Calculated properties

DFT (r2SCAN) predicts that BaRh2Zn2 [Fddd] has a conventional cell volume (40 atoms) of 830.8 Å³.

PET-MAD-S 1.6 (machine-learned potential) gives TaNb5N6 [C2/m] a unit cell volume of 259.4 Å³, a number of formula units Z of 2 and a volume per atom of 10.81 Å³.

DFT (r2SCAN) predicts that AlW(PO4)3 [R-3] has a cell volume (hexagonal axes) of 1320 Å³ and a number of atoms in the cell of 102.

DFT (PBEsol) predicts that BiTiO3 [P4mm] has a volume of the conventional unit cell of 62.56 Å³ and a number of formula units Z of 1.

SevenNet-0 (machine-learned potential) gives CdMg3Zn2Se6 [P3m1] a unit cell volume of 316.2 Å³ and a number of formula units Z of 1.

DFT (r2SCAN) gives Bi4O5F2 [P-1] a unit cell volume (11 atoms) of 193.9 Å³.

r²SCAN+rVV10 predicts that Rb2ScF5 [P4/mmm] has a unit cell volume of 157.2 Å³ and a number of atoms in the cell of 8.

PET-OMat-S (machine-learned potential) predicts that Rh3PtCu4 [P2/m] has a unit cell volume of 106.3 Å³, a number of atoms in the cell of 8 and a volume per atom of 13.28 Å³.